Cu2SiTe2Se (Cmc21); r2SCAN+rVV10; total magnetic moment: 0.00 μB per formula unit